{"formula": "Ag2UO4", "sg": "I4/mmm", "xc": "HISS+SOC", "stiffness matrix element C33 [GPa]": 149.9, "stiffness matrix element C44 [GPa]": 13.91, "polycrystalline Poisson's ratio ν (Hill average)": 0.374}
{"formula": "rhombohedral Pb₂HgSnTe₄", "sg": "R3m", "xc": "PET-OMAD-S (machine-learned potential)", "formation energy from the elements [eV atom⁻¹]": -0.27}